Compound & Space group & System & Theory & Work function [eV] \\
\hline
MnCoAl$_{2}$(100) surface & P4/mmm & MnAl-terminated, with CoAl beneath & DFT-r2SCAN & 4.61 \\